When orthorhombic TaNi₂B₄ (space group Immm, No. 71) is calculated with GGA-PBEsol, the lowest optical-branch frequency at the BZ center (negative for an imaginary mode) is 139.3 cm^-1. When ScInS2 (space group R-3m) (-1.5% biaxial strain in the (0001) plane) is calculated with HSE06, the lattice parameter a is 3.699 angstrom, the c lattice constant is 22.55 angstrom, the ρ is 4.174 g/cm³, the mean NN distance is 2.722 angstrom, the shortest bond length from S to its first coordination sphere is 2.580 angstrom and the longest S–neighbour distance in the first coordination sphere is 2.580 angstrom. When hexagonal Sc₆MnGa₂ (space group P6̄2m, No. 189) is calculated with r²SCAN, the EFG V_zz (Mn) is 4.73 ×10²¹ V/m², the asymmetry parameter of the electric field gradient at Mn is 0.00, the Mn quadrupolar coupling constant C_Q (absolute value) is 37.7 MHz, the position of the highest-frequency peak in the manganese NQR spectrum is 11.3 MHz, the EFG V_zz (Ga) is 10.7 ×10²¹ V/m² and the asymmetry parameter of the electric field gradient at Ga is 0.00. We ran r²SCAN on CuNpSe2 (space group P21/c) and found that its stiffness matrix element C46 is -3.5 GPa. We ran r2SCAN+rVV10 on Pm3̄m ScAl₃(111)/P4/mmm TiAl(101) and found that its interface separation energy is 3.48 J/m², its minimum interfacial distance is 2.75 angstrom and its CPD is 0.01 eV. We ran r²SCAN on orthorhombic holmium tritelluride (HoTe₃) (space group Cmcm, No. 63) and found that its temperature coefficient of resistance (TCR) at room temperature is 0.34 % per K, its resistivity ρ at T = 77 K is 6.4 micro-ohm cm, its electrical resistivity ρ at room temperature of a 8 nm wire oriented along the most favourable of the three axes is 37 micro-ohm cm, its current-weighted electron mean free path at room temperature is 7.2 nm, its τ_Drude (300 K) is 4.6 fs and its Wiedemann–Franz electronic thermal conductivity at room temperature is 24 W/m-K. We ran GGA-PBEsol on MgHgZn2S4 (space group R3m) and found that its lowest optical-branch frequency at the BZ center (negative for an imaginary mode) is 30.85 cm^-1. We ran r2SCAN+SOC on free carriers (electrons) in hexagonal CaCuP (space group P6₃/mmc, No. 194) (remark: The undoped crystal's own electrons and holes change the coefficient by 10 μV/K or more up to 10²⁰ per cm³ at 300 K, up to 10²¹ at 600 K and up to 10²¹ at 900 K, and the second set's often at heavier doping and lower temperature too. Those values, of which some even have their sign reversed, hang on the overlap, and on giving electrons and holes the same relaxation time. r2SCAN can close a real gap. HSE06 gives these bands a gap of 0.40 eV) and found that its thermopower at 900 K for a doping level of 1e+18 cm⁻³ is 23 μV/K, its thermopower at 900 K for a doping level of 1e+19 cm⁻³ is 20 μV/K, its thermopower at 900 K for a doping level of 1e+20 cm⁻³ is -17 μV/K and its thermopower at 900 K for a doping level of 1e+21 cm⁻³ is -148 μV/K.